Formula & Symmetry & Case & Theory & Remark & Result \\
\hline
Al1 Fe1 Ru1 V1 & #216 & - & r2SCAN & - & reflectance (450 nm) 69 %; reflectance (550 nm) 69 %; reflectance (633 nm) 65 %; reflectance (650 nm) 64 % \\
Ca4Zn3F14 & P-62m & - & r2SCAN+SOC & - & valence spin splitting 0.00 meV; conduction spin splitting 0.00 meV \\
C$_4$H$_8$AsOPS$_2$ & #2 & - & r2SCAN+rVV10 & - & field gradient Vzz (As) -24.7 ×10²¹ V/m²; field gradient's asymmetry (As) 0.43; quadrupole coupling size (As) 185 MHz; highest NQR line (As) 95.5 MHz; field gradient Vzz (P) 2.67 ×10²¹ V/m²; field gradient's asymmetry (P) 0.52 \\
N2 Nb1 Y1 & #194 & electron carriers & r2SCAN+SOC & The undoped crystal's own electrons and holes change the coefficient by 10 μV/K or more up to 10¹⁹ per cm³ at 300 K, up to 10¹⁹ at 600 K and up to 10²⁰ at 900 K, and the second set's often at heavier doping and lower temperature too. Those values, of which some even have their sign reversed, hang on the gap, and on giving electrons and holes the same relaxation time. r2SCAN usually makes a gap too narrow. HSE06 gives these bands a gap of 0.35 eV & Seebeck coefficient at 900 K (doping 1e+19 per cm³) -43 μV/K; Seebeck coefficient at 900 K (doping 1e+20 per cm³) -188 μV/K; Seebeck coefficient at 900 K (doping 1e+21 per cm³) -110 μV/K \\
F5 O1 Ti1 Tl3 & #1 & - & r2SCAN & - & volume 18 Å³/atom \\
As3 Ca1 Ge1 Rh6 & #187 & - & r2SCAN & - & quadrupole coupling size (Ge) 5.81 MHz; highest NQR line (Ge) 0.968 MHz; field gradient Vzz (As) -5.50 ×10²¹ V/m²; field gradient's asymmetry (As) 0.84; quadrupole coupling size (As) 41.4 MHz; highest NQR line (As) 23.0 MHz \\
O8 Rh1 S1 Se1 & #8 & - & LDA & - & net moment 0.1 μB/atom \\
Ca2MnWN4 & Pmn21 & at 300 K & r2SCAN & - & cubic forces at classical thermal displacements percent of harmonic 15; four phonon percent of heat carrying phonons scattering 4; tunnelling percent of conductivity 3 \\